DFT results

## ordered Mg0.5Zn0.5InNS (space group Pca21)
derived from HSE06 and from an estimate of the branch point (r2SCAN) results
shifted height of the branch point above the conduction-band bottom: 0.19 eV